First-principles data

1. Ta0.75Cr0.25 [Im-3m], random alloy: DFT (r2SCAN) mean magnitude of m_s(Cr) inside atomic spheres 1.89 μB, mean magnitude of m_s(Ta) inside atomic spheres 0.08 μB
2. GdTa0.875Nb0.125O4 [C2/c], random alloy: DFT (r2SCAN) mean magnitude of m_s(Gd) inside atomic spheres 6.87 μB